At the DD-RSH-CAM with spin-orbit coupling level, MgIn2Se4 in I-4 shows a calculated band gap Eg of 2.7 eV.
According to r2SCAN, K2Sr2Sb4I3 in I4/mmm has a minimum plasma energy over polarizations of 0.02 eV, a fraction of incident solar radiation absorbed by a flat surface of 41 %, a localized surface plasmon resonance quality factor −ε1/ε2 at 633 nm of 3.04, a power reflection coefficient at 633 nm of 65 % and a luminous transmittance in daylight (10 nm film) of 89 %.
According to r2SCAN, BaPd2Ge2 in I4/mmm has a volumetric mass density of 7.38 g/cm3, a cohesion energy of 4.29 eV per atom and a DOS at EF of 0.55 per eV per atom.
According to non-SCC DFTB (tight binding), w-BN in P63mc (-1% biaxial strain in the (10-10) plane) has a lowest zone-center optical phonon frequency (negative if imaginary) of 468.2 cm-1.